Computed values

Q: What does PBEsol+DMFT give for TiVZn4 in P4/mmm?
A: The Sommerfeld constant is 11.940 mJ/(mol K²).